Formula, Space group, Functional, Result
monoclinic Cu2SnPS4F, P21/c, r2SCAN+rVV10, cell volume V 676.1 Å³; number of formula units Z 4
ZrPdGe2, P4/nmm, MACE-MPA-0 (machine-learned potential), cell volume 140.5 Å³; number of formula units Z 2; volume per atom 17.56 Å³